Computed values

crystal; symmetry; system; theory; remark; result; experiment
AgAsBaS₃; C2/m, monoclinic; -; r²SCAN+rVV10; -; calculated least direct gap 1.44 eV; -
α-O₆P₂Zn; C2/c, monoclinic; -; r²SCAN, harmonic; -; "lowest optical phonon at Γ (negative if imaginary) by r2SCAN 98 cm⁻¹; highest phonon at Γ without the LO shift by r2SCAN 1260 cm⁻¹; lowest phonon among the waves that double the cell (negative if imaginary) by r2SCAN 58 cm⁻¹; most imaginary phonon (negative, or 0 if there is none) by r2SCAN 0 cm⁻¹; top of the phonon spectrum by r2SCAN 1355 cm⁻¹; mean phonon frequency by r2SCAN 520 cm⁻¹"; -
Fe(110) (Im-3m)/CuCrO₂(1-102) (R-3m) contact, lattice match 2; -; -; r²SCAN+rVV10 with HSE06 band edges; this method failed a lab check: a barrier's change between two metals on one substrate; "electron barrier 1.49 eV; hole barrier 1.77 eV"; -
Co with K in solid solution (400 K); -; -; DFT-r2SCAN; -; "free energy of segregation to grain boundaries -2.553 eV; segregation energy at the deepest site -2.936 eV; volume added per dissolved atom 12.965 Å³"; -
Cu₂MnNi₈; C2/m, monoclinic; -; DFT-r2SCAN; -; "density 9.014 g/cm³; mean distance to the nearest neighbour 2.464 Å; lattice constant a 12.69 Å; lattice constant b 3.522 Å; lattice constant c 5.564 Å; β of the conventional cell 105.2 °"; -
BiO₄Pa; I4₁/amd, tetragonal; -; DFT-r2SCAN; -; "energy above hull 17 meV/atom; cohesive energy 6.17 eV/atom; density 10.21 g/cm³; formation energy with spin-orbit coupling -2.750 eV/atom"; -
Cs₃P₂S₈Sm; P2₁/c, monoclinic; -; DFT-HSE06; 4f levels left out; calculated least direct gap 3.24 eV; -
Mn₂O₄Zn; I4₁/a, tetragonal; -; r²SCAN+U; -; "electrons per atom (filled shells, Zn 3d) 9.9; band centre from the valence band top (filled shells, Zn 3d) -5.56 eV; electrons per atom (filled shells, Mn 3d) 4.9; band centre from the valence band top (filled shells, Mn 3d) -3.93 eV; electrons per atom (filled shells, O 2p) 5.2; band centre from the valence band top (filled shells, O 2p) -4.03 eV"; -
AgAlCu₂; I4/mmm, tetragonal; -; r²SCAN+rVV10; -; "density of states within about 0.2 eV of the Fermi level 0.292 states/eV per atom; mean Fermi velocity 11.04 10⁵ m/s"; -
As₂Se₆Te; C2/m, monoclinic; at 300 K; r²SCAN+rVV10; "metallic, and in good metals electrons carry most of the heat; the lattice part leaves out scattering by electrons, so may be too high"; "lattice thermal conductivity within one 100 nm grain (a) 1.3 W/(m K); lattice thermal conductivity within one 100 nm grain (b) 2.8 W/(m K); lattice thermal conductivity within one 100 nm grain (c) 1.1 W/(m K)"; -
CNbZr; P3m1, trigonal; 1 + 1 superlattice; DFT (LDA); doubtful: it includes the strain energy of another functional's geometry; formation energy -0.57 eV per atom; -
CuF₆HgK₂; I4/m, tetragonal; -; DFT-r2SCAN; -; magnetisation 0.076 T; -
Co₃FeTi₂; R-3m, rhombohedral; -; r²SCAN with spin–orbit coupling; -; "bound on the energy product 101 kJ/m³; spin magnetisation 0.71 T"; -
Sr3Pd4Zn2; C2/m; -; DFT-r2SCAN; -; elastic constant (C46) 7.4 GPa; -
As₂InTl; Cmmm, orthorhombic; -; r²SCAN+rVV10; -; net magnetic moment 0.00 μB per atom; -
rock-salt CaTe; -; -; r²SCAN+rVV10; -; "density 4.35 g/cm³; energy above competing phases -998 meV/atom; cohesive energy 4.29 eV/atom"; density 4.33 g/cm³ (B1), cohesive energy 662 kJ/mol (heats of formation)
Li₂O₄Os; P-1, triclinic; -; r²SCAN+rVV10; -; volume 10.3 Å³ per atom; -
ZrSiC2; P3m1; -; DFT-PBEsol; -; formation energy -0.01 eV per atom; -
Au₂MgZr; Fm-3m, cubic; -; DFT-r2SCAN; -; "mean Bader charge (Mg) 1.60 e; mean Bader charge (Zr) 1.73 e; mean Bader charge (Au) -1.67 e"; -
K8Bi2Se; Immm; -; DFT-HSE06; -; calculated band gap 0.69 eV; -
CeRb₃S₈Sm₃; R-3m, rhombohedral; -; r²SCAN+rVV10; -; "electron density of states mass 30 m_e; effective density of conduction states at 300 K 4.1e+21 per cm³; distance to the next conduction band 0.16 eV; hole mass 1.4 m_e; hole density of states mass 3.1 m_e; effective density of valence states at 300 K 1.4e+20 per cm³"; -
CaSi on AlN(0001); -; -; r²SCAN with HSE06 band edges; this method failed its lab check; "electron barrier 1.22 eV; hole barrier 4.39 eV"; -
Rb2BaOsO4; I-4; 189Os Mössbauer spectrum; DFT-r2SCAN; -; isomer shift against a source of ¹⁸⁹Ir (Os) -2.04 mm/s; -
YbHg2; P6/mmm; -; DFT-PBEsol; -; elastic Debye temperature 157.3 K; -
Au₂Sc₂Zn₃; C2/m, monoclinic; -2.4% biaxial strain in the (100) plane; PET-OMAD-S (machine-learned potential); -; "energy relative to the unstrained cell 8.944 meV/atom; mean in-plane stress, positive in tension -3.590 GPa"; -
alpha-O₉P₂Zr₂; -; at 600 K; DFT-r2SCAN; -; "lattice thermal conductivity within one 100 nm grain (a) 1.9 W/(m K); lattice thermal conductivity within one 100 nm grain (b) 3.0 W/(m K); lattice thermal conductivity within one 100 nm grain (c) 1.4 W/(m K)"; -
AsLaS; Pnma, orthorhombic; -; DFT-PBEsol; -; calculated band gap 0.00 eV; -
Ni₈Sn; I4/mmm, tetragonal; -; r²SCAN+rVV10; -; volume 11.3 Å³ per atom; -
CuIn₂PS₂; I-4m2, tetragonal; -; DFT-r2SCAN; -; mean electron effective mass 0.09 electron masses; -
β-BBO (B₂BaO₄); -; -; DFT-r2SCAN; signs depend on the cell's orientation; "ions' part of the Pockels coefficient (r22) 1.69 pm/V; ions' part of the Pockels coefficient (r51) -0.37 pm/V; ions' part of the Pockels coefficient (r13) 0.06 pm/V; ions' part of the Pockels coefficient (r33) -0.07 pm/V"; -
As₂FePdSr; F222, orthorhombic; -; DFT-HSE06; -; "density of states within about 0.4 eV of the Fermi level 0.328 states/eV per atom; largest spin moment on one atom 3.123 μB"; -
RhSnY; Pnma, orthorhombic; -; DFT-r2SCAN; -; "reflectance (450 nm) 48 %; reflectance (550 nm) 47 %; reflectance (633 nm) 41 %; reflectance (650 nm) 40 %"; -